First-principles data

| crystal | symmetry | case | theory | volume [Å³ per atom] |
|---|---|---|---|---|
| trigonal zinc silicon nitride | P3m1 | pressure: 6 GPa | r2SCAN | 10.2 |
| trigonal Co₄Ta₂O₉ | P3̄c1 | - | r2SCAN+U | 10.9 |
| rhombohedral Mg₂Zr₂Pd₃ | R3m | - | r2SCAN | 19.0 |
| orthorhombic TaGe | Fdd2 | - | r2SCAN | 17.8 |